Computed values

calcium thorium telluride Ca6ThTe8 (space group No. 225) by r²SCAN+rVV10 shifted to the HSE06 gap → n∞ 2.51, ion-clamped dielectric constant 6.30, index of refraction at 589 nm 2.77, energy at which direct absorption first reaches 1 per micrometre 2.59 eV, calculated absorption threshold measured from the band-gap energy 0.47 eV, energy at which direct absorption first reaches 10 per micrometre 2.97 eV
NdPaN2Se (space group No. 107) by r²SCAN shifted to the HSE06 gap → refractive index perpendicular to the c axis at 589 nm 3.23, n (E ∥ c, λ = 589 nm) 2.94
BiTe (space group P-3m1) by PBEsol → G 23 GPa, Young's modulus 57 GPa
hafnium molybdenum oxide HfMoO4 (space group No. 65) by r²SCAN0 → calculated band gap 2.52 eV